{"formula": "cubic Be2C(111) covered by trigonal La2O3(0001)", "xc": "r2SCAN+rVV10 with HSE06 band edges", "valence offset (film less substrate) [eV]": -3.48, "conduction offset (film less substrate) [eV]": -0.113}
{"formula": "barium aluminum silicide BaAl2Si2", "sg": "I4/mmm, No. 139", "xc": "DFT-HSE06", "calculated band gap [eV]": 0.00}
{"formula": "Na3SbO4", "sg": "P2/c, No. 13", "xc": "DFT-r2SCAN", "isochoric specific heat at 298 K [J/(g K)]": 0.626}
{"formula": "Mg2CdZnS4", "sg": "I-42m", "case": "(101) surface, ending in half a plane of S over Mg, from the bulk band edges", "xc": "DFT-r2SCAN", "surface electron affinity [eV]": 3.79}
{"formula": "MgW4O12", "sg": "P1", "xc": "r2SCAN+U", "shear modulus [GPa]": 76.6, "Young's modulus [GPa]": 186, "Poisson ratio": 0.21, "density [g/cm³]": 7.63, "hydrostatic bulk modulus [GPa]": 106, "universal anisotropy index": 0.94}
{"formula": "TiTl2Br2F4", "sg": "I4/mmm, No. 139", "xc": "DFT-r2SCAN", "electron density of states mass [m_e]": 15, "effective density of conduction states at 300 K [per cm³]": 1.4e+21, "distance to the next conduction band [eV]": 0.00, "hole mass [m_e]": 0.73, "hole density of states mass [m_e]": 1.9, "effective density of valence states at 300 K [per cm³]": 6.5e+19}
{"formula": "ScCu2Zn4", "sg": "I4/mmm", "xc": "DFT-r2SCAN", "states at the Fermi level [per eV per atom]": 0.32}
{"formula": "zinc manganese tungsten nitride Zn2MnWN4", "sg": "I-42m, No. 121", "xc": "DFT-r2SCAN", "energy above hull [meV/atom]": 13, "cohesive energy [eV/atom]": 4.63, "density [g/cm³]": 7.14, "formation energy with spin-orbit coupling [eV/atom]": -0.464}
{"formula": "gallium aluminum antimonide GaAl3Sb4", "sg": "P-43m, No. 215", "case": "(110)-oriented surface, GaAlSb2-terminated, with Al2Sb2 beneath, from the bulk band edges", "xc": "DFT-HSE06", "surface ionization energy [eV]": 5.14}
{"formula": "CoSi", "sg": "Pnma", "xc": "DFT-HSE06", "density of states within about 0.4 eV of the Fermi level [states/eV per atom]": 0.220}
{"formula": "Sc4GeTe4", "sg": "C2/m, No. 12", "case": "p-type carriers", "xc": "HSE06 + SOC", "Seebeck coefficient at 600 K (doping 1e+18 per cm³) [μV/K]": -31, "Seebeck coefficient at 600 K (doping 1e+19 per cm³) [μV/K]": -30, "Seebeck coefficient at 600 K (doping 1e+20 per cm³) [μV/K]": -13, "Seebeck coefficient at 600 K (doping 1e+21 per cm³) [μV/K]": 25}
{"formula": "SrNiCuAl5", "sg": "Imm2", "xc": "DFT-r2SCAN", "mean Bader charge (Sr) [e]": 1.33, "mean Bader charge (Ni) [e]": -3.50, "mean Bader charge (Cu) [e]": -2.90, "mean Bader charge (Al) [e]": 1.01}